r2SCAN+U predicts that KMgUCl6 (P-31c) has a site-resolved magnetic moment (U) of 2.72 Bohr magnetons.